r2SCAN0 run on Cs₂HgSe₂ (#55) finished: conventional cell volume = 415.6 Å³, number of formula units Z = 2
r2SCAN run on Mo₅Sb₄ (#87) finished: conventional cell volume (Z = 2) = 356.4 Å³
PBEsol run on LaLu2AlO6 (Pmn21) finished: conventional cell volume = 260.4 Å³, number of atoms in the cell = 20
PBE run on InBAs₂ (#156) finished: conventional cell volume = 84.47 Å³, number of atoms in the cell = 4
GFN1-xTB (tight binding) run on TiSi₃C₄ (#25) finished: cell volume V (Z = 1) = 97.16 Å³
PET-MAD-S 1.6 (machine-learned potential) run on YAg3Ge (P4mm) finished: unit cell volume = 101.5 Å³, number of formula units Z = 1
r2SCAN+rVV10 run on Hg5GaP2O (P21/c) finished: cell volume = 1538 Å³, number of atoms in the cell = 72, volume per atom = 21.36 Å³
r2SCAN+D3(BJ) run on Sc₄Se₃SCl₄ (#42) finished: unit cell volume = 1160 Å³, number of formula units Z = 4, volume per atom = 24.18 Å³
r2SCAN+D3(BJ) run on Ca₄Cl₃FAt₄ (#121) finished: volume of the unit cell = 720.9 Å³, number of formula units Z = 2
r2SCAN run on Fe₆Zn₂C (#123) finished: unit cell volume (9 atoms) = 103.1 Å³
PBEsol run on CdHg3S3Se (Amm2) finished: volume of the unit cell = 418.9 Å³, number of formula units Z = 2, volume per atom = 26.18 Å³
PBE run on SnGe₂SeTe₂ (#8) finished: volume of the conventional unit cell (Z = 2) = 336.5 Å³
r2SCAN+rVV10 run on YN (P-6m2) finished: unit cell volume (2 atoms) = 29.27 Å³
r2SCAN run on CdIn₂SnO₆ (#148) finished: volume of the unit cell (hexagonal axes, 30 atoms) = 401.5 Å³
PBEsol run on L12 TiPd₃ finished: volume of the conventional unit cell (Z = 1) = 57.84 Å³, volume per atom = 14.46 Å³
r2SCAN+D4 run on Li₂Y₂HgTeSe₄ (#156) finished: unit cell volume (10 atoms) = 252.9 Å³
PBEsol run on KLiTa₂O₆ (#5) finished: unit cell volume = 275.5 Å³, number of formula units Z = 2
r2SCAN+rVV10 run on NaGeAs (#186) finished: volume of the conventional unit cell = 138.4 Å³, number of atoms in the cell = 6
PBEsol run on Pt₅PdCu₆ (#10) finished: conventional cell volume = 158.6 Å³, number of formula units Z = 1
r2SCAN run on YAu₃ (#223) finished: unit cell volume (8 atoms) = 159.8 Å³
r2SCAN+rVV10 run on HfI₄ (#15) finished: conventional cell volume (40 atoms) = 1614 Å³, volume per atom = 40.34 Å³
r2SCAN run on ThPaW₂B₄ (#31) finished: unit-cell volume (16 atoms) = 219.4 Å³
B3LYP run on LiCuZrTe₃ (#12) finished: unit-cell volume = 686.6 Å³, number of formula units Z = 4
LDA run on Ni₂Mn (#164) (remark: not the ground state) finished: unit-cell volume = 31.02 Å³, number of formula units Z = 1
r2SCAN run on Li₂InAlTe₄ (#82) finished: unit cell volume = 508.1 Å³, number of atoms in the cell = 16
r2SCAN run on Sc₂MgZr (#160) finished: unit cell volume (hexagonal axes, 12 atoms) = 289.3 Å³
r2SCAN run on TaCo₆Ga (#225) finished: unit cell volume = 380.5 Å³, number of atoms in the cell = 32, volume per atom = 11.89 Å³
r2SCAN+D3(BJ) run on HfSeTe (P21/m) finished: volume of the conventional unit cell = 170.8 Å³, number of atoms in the cell = 6
PBE run on K2CuFeH6 (P4/mmm) finished: unit cell volume (10 atoms) = 113.0 Å³, volume per atom = 11.30 Å³
PBEsol run on CaGeTe₂ (#166) finished: cell volume V (hexagonal axes) = 344.9 Å³, number of atoms in the cell = 12
PBEsol run on CaPbSn2O6 (Fm-3m) finished: unit cell volume = 528.3 Å³, number of atoms in the cell = 40
r2SCAN run on Ca₄ScIn₅ (#123) finished: unit cell volume = 269.9 Å³, number of atoms in the cell = 10